Computed values

| compound | space group | method | result |
|---|---|---|---|
| cubic spinel zinc germanate | Fd$\bar{3}$m | vdW-DF-C09 | cell volume V 587.5 Å³; number of atoms in the cell 56; volume per atom 10.49 Å³ |
| Hf$_5$ZrN$_6$ | C2/m | PET-OMAD-S (machine-learned potential) | unit cell volume 274.4 Å³; number of formula units Z 2 |
| Pb5SnSe6 | P-3m1 | HSE06 hybrid DFT | cell volume V (Z = 1) 347.9 Å³ |
| Hg$_4$Se$_3$S | R3m | r2SCAN meta-GGA | unit cell volume (hexagonal axes) 687.6 Å³; number of formula units Z 3 |